Calculated properties

crystal	symmetry	functional	result
orthorhombic Ti3Nb2MoB4	#38	r2SCAN	Ti 3d contribution to N(E_F) in states per eV per Ti atom 0.99; Nb 4d contribution to N(E_F) in states per eV per Nb atom 0.60; Mo 4d contribution to N(E_F) in states per eV per Mo atom 0.46; B 2p contribution to N(E_F) in states per eV per B atom 0.11
YRh4In6	I-42m	r2SCAN	Y 4d contribution to N(E_F) in states per eV per Y atom 0.48; Rh 4d contribution to N(E_F) in states per eV per Rh atom 0.45; In 5s contribution to N(E_F) in states per eV per In atom 0.052; In 5p contribution to N(E_F) in states per eV per In atom 0.50
tetragonal V5Mn4Ru	#123	r2SCAN	V 3d contribution to N(E_F) in states per eV per V atom 0.69; Mn 3d contribution to N(E_F) in states per eV per Mn atom 0.34; Ru 4d contribution to N(E_F) in states per eV per Ru atom 0.54
tetragonal LiSrSnN	#107	r2SCAN	Sr 4d contribution to N(E_F) in states per eV per Sr atom 0.13; Sn 5s contribution to N(E_F) in states per eV per Sn atom 0.043; Sn 5p contribution to N(E_F) in states per eV per Sn atom 0.41; N 2p contribution to N(E_F) in states per eV per N atom 0.18
monoclinic Ta2NbMo2	#12	r2SCAN	Ta 5d contribution to N(E_F) in states per eV per Ta atom 0.75; Nb 4d contribution to N(E_F) in states per eV per Nb atom 0.69; Mo 4d contribution to N(E_F) in states per eV per Mo atom 0.42
tetragonal BaIn8	#139	r2SCAN	Ba 5d contribution to N(E_F) in states per eV per Ba atom 0.36; In 5s contribution to N(E_F) in states per eV per In atom 0.098; In 5p contribution to N(E_F) in states per eV per In atom 0.31
orthorhombic HfTa2P	#63	r2SCAN	Hf 5d contribution to N(E_F) in states per eV per Hf atom 0.40; Ta 5d contribution to N(E_F) in states per eV per Ta atom 0.51; P 3p contribution to N(E_F) in states per eV per P atom 0.036
La2AgAu4Zn3	P-4m2	r2SCAN	La 5d contribution to N(E_F) in states per eV per La atom 1.17; La 4f contribution to N(E_F) in states per eV per La atom 0.15; Ag 4d contribution to N(E_F) in states per eV per Ag atom 0.039; Au 5d contribution to N(E_F) in states per eV per Au atom 0.074; Zn 3d contribution to N(E_F) in states per eV per Zn atom 0.008
tetragonal Pd12InSn3	#123	r2SCAN	Pd 4d contribution to N(E_F) in states per eV per Pd atom 0.47; In 5s contribution to N(E_F) in states per eV per In atom 0.19; In 5p contribution to N(E_F) in states per eV per In atom 0.19; Sn 5s contribution to N(E_F) in states per eV per Sn atom 0.13; Sn 5p contribution to N(E_F) in states per eV per Sn atom 0.22
Ca2Ir2Ga3	C2/m	r2SCAN	Ca 3d contribution to N(E_F) in states per eV per Ca atom 0.24; Ir 5d contribution to N(E_F) in states per eV per Ir atom 0.38; Ga 4s contribution to N(E_F) in states per eV per Ga atom 0.041; Ga 4p contribution to N(E_F) in states per eV per Ga atom 0.36
monoclinic Rb4AmO4	#12	r2SCAN	Am 6d contribution to N(E_F) in states per eV per Am atom 0.001; Am 5f contribution to N(E_F) in states per eV per Am atom 0.13; O 2p contribution to N(E_F) in states per eV per O atom 0.029
tetragonal MgZn2Al	#123	r2SCAN	Zn 3d contribution to N(E_F) in states per eV per Zn atom 0.010; Al 3p contribution to N(E_F) in states per eV per Al atom 0.42